With r2SCAN meta-GGA, we obtain for Hf$_3$VZn$_8$ [R3m, #160] a magnetic moment per atom of 0.1 Bohr magnetons per atom. Calculations on Ba$_4$Al$_5$ [P6$_3$/mmc, #194] with r2SCAN meta-GGA (remark: the magnetic order is undecided) yield a magnetic moment per atom of 0.1 Bohr magnetons per atom.